Calculated properties

We ran HSE06+D3 on BaCdPo2 [Pnma] and found that its K_HSE06 is 28 GPa, its shear modulus (HSE06) is 12 GPa, its Young's modulus E from the HSE06 hybrid functional is 31 GPa, its mean sound speed is 1.37 km/s and its G_min is 3.4 GPa.

When orthorhombic WBC [Pnma] is calculated with HSE06 hybrid DFT, the K_HSE06 is 377 GPa, the shear modulus (HSE06) is 259 GPa and the Young's modulus E from the HSE06 hybrid functional is 633 GPa.